DFT-HSE06 gives NaZnAsO4 (space group I-4) (+1% uniaxial strain along [100]) a calculated smallest direct gap of 5.175 eV.
DFT-r2SCAN predicts that BaSnGe (space group P6<sub>3</sub>/mmc, #194) has a nearest neighbours (Sn–Ge) of 2.78 Å, a nearest neighbours (Ba–Ge) of 3.33 Å and a nearest neighbours (Ba–Sn) of 3.51 Å.
r2SCAN+U predicts that PuZrF<sub>6</sub> (space group R-3m, #166) has a magnetic moment of 0.75 μB per atom.
r2SCAN+rVV10 shifted to the HSE06 gap gives SrAg<sub>2</sub>NpBr<sub>8</sub> (space group P-1, #2) a refractive index at long wavelengths of 1.98, an electronic permittivity of 3.90, a refractive index at 589 nm of 2.16, a birefringence at long wavelengths of 0.099, a birefringence at 589 nm of 0.316 and an onset of direct absorption at 1 per μm of 2.08 eV.
DFT-r2SCAN gives TiSnF<sub>6</sub> (space group Fm-3m, #225) (remark: has imaginary modes) a most imaginary phonon frequency of -102 cm-1, a highest phonon frequency of 667 cm-1 and a highest longitudinal phonon frequency at gamma of 662 cm-1.
DFT-r2SCAN predicts that Sc<sub>4</sub>PdCu<sub>3</sub> (space group P4/mmm, #123) has a resistivity times mean free path along worst axis of 10.9 ×10⁻¹⁶ Ω m².
AM05 predicts that Rb<sub>3</sub>AsS<sub>4</sub> (space group I-43m, #217) has a hole mass (harmonic mean over directions) of 1.967 m_e.
SevenNet-l3i5 (machine-learned potential) gives KDyTe₂ (space group No. 166) an elastic constant C44 of 13.85 GPa, a Poisson's ratio (Hill average) of 0.280, a longitudinal speed of sound in a polycrystal of 2.957 km/s, a transverse speed of sound in a polycrystal of 1.634 km/s and an elastic Debye temperature of 163.8 K.
DFT-r2SCAN predicts that LiAuF<sub>2</sub> (space group R-3m, #166) has a calculated band gap of 1.25 eV.
DFT-r2SCAN predicts that the (010) face of triclinic Fe$_5$Zn$_4$CsS$_{12}$ (space group P1) (remark: may be polar) has a surface energy of 0.47 J/m².
DFT-r2SCAN predicts that Rb<sub>2</sub>ThSi<sub>3</sub>O<sub>9</sub> (space group P6<sub>3</sub>/m, #176) has a bulk over shear modulus of 1.82, a longitudinal sound speed of 4.73 km/s, a transverse sound speed of 2.67 km/s, a mean sound speed of 2.97 km/s, a Debye temperature of 347 K and a minimum lattice thermal conductivity of 0.87 W/(m K).
r2SCAN + spin-orbit coupling gives MgCl<sub>2</sub>·12H<sub>2</sub>O (space group P2<sub>1</sub>/c, #14) a valence spin splitting of 0.00 meV, a valence spin splitting coefficient α of 0.00 eV Å, a conduction spin splitting of 0.00 meV and a conduction spin splitting coefficient α of 0.00 eV Å.
DFT-HSE06 gives a S substitutional on O in melt-quenched amorphous HfO<sub>2</sub> (mean of the individual site values) (remark: this method missed its lab check; a learned potential made the glass) a vertical level above valence band (charge -1 to 0) of 3.75 eV and a vertical level below conduction band (charge -1 to 0) of 1.91 eV.
r2SCAN+SOC predicts that Ta<sub>2</sub>Sn<sub>2</sub>S<sub>7</sub>Se (space group P3m1, #156) (+1.5% axial strain along [11-20] at fixed cross-section) has a density of states within about 0.4 eV of the Fermi level of 0.315 states/eV per atom.
r2SCAN+rVV10 gives Ca<sub>4</sub>Te<sub>3</sub> (space group R-3m, #166) a permittivity at 633 nm (ε1) of 6.3 and a permittivity at 633 nm (ε2) of 2.4.
DFT-HSE06 gives SnGeTe2 (space group R3m) a calculated band gap of 0.28 eV.
r2SCAN shifted to the HSE06 gap gives Ba3Al10TiO20 (space group C2/m) an onset of direct absorption at 1 per μm of 5.27 eV, a calculated onset above band gap of 0.16 eV, an onset of direct absorption at 10 per μm of 5.70 eV, a direct absorption at 589 nm of 0.00 per μm and an efficiency of an ideal solar cell 0.5 μm thick by direct absorption of 0.0 %.
r2SCAN+U gives Cs4Ni3F10 (space group Cmce) a vibrational free energy (50 K) of 38 meV/atom, a vibrational free energy (100 K) of 34 meV/atom, a vibrational free energy (200 K) of 15 meV/atom, a vibrational free energy (298 K) of -13 meV/atom, a vibrational free energy (600 K) of -142 meV/atom and a vibrational free energy (1000 K) of -371 meV/atom.
r2SCAN+rVV10 predicts that Rh (110) (Fm-3m) deposited on Sr<sub>3</sub>BiN (110) (Pm-3m) (remark: this method failed a lab check: work of separation) has a work of separation of 2.25 J/m².
r2SCAN+rVV10 gives rhombohedral Au$_3$K$_2$RbSb$_2$ (space group R-3m) a mean Bader charge (Rb) of 0.77 e, a mean Bader charge (K) of 0.77 e, a mean Bader charge (Au) of -0.51 e and a mean Bader charge (Sb) of -0.39 e.
DFT-r2SCAN gives Y<sub>3</sub>AuIn<sub>3</sub> (space group C2/m, #12) an electrons per atom (filled shells, In 5p) of 2.5 and a band centre from the Fermi level (filled shells, In 5p) of -2.10 eV.
DFT-r2SCAN predicts that NbRh<sub>3</sub>Zn<sub>2</sub> (space group Cmmm, #65) has a bulk modulus of 208 GPa.
DFT-r2SCAN predicts that CaAg<sub>2</sub>GeS<sub>4</sub> (space group I222, #23) has a calculated band gap of 0.67 eV.
DFT-HSE06 gives Zr<sub>3</sub>GeO<sub>8</sub> (space group I-42m, #121) (at a pressure of 1.5 GPa) a change in volume of -0.672 %.